Simulation summary

Q: What does MACE-MPA-0 (machine-learned potential) give for AuCa₂Co₃ in R-3m?
A: The elastic stiffness constant C44 is 36.40 GPa, the νH is 0.298, the aggregate compressional wave velocity VP is 4.193 km s⁻¹, the transverse acoustic velocity vT in polycrystalline form is 2.248 km s⁻¹ and the Debye temperature derived from elastic moduli is 290.5 K.

Q: What does MACE-MPA-0 (machine-learned potential) give for FLaNb₂NiO₇ in P4/mmm?
A: The elastic stiffness constant C44 is 10.37 GPa and the νH is 0.375.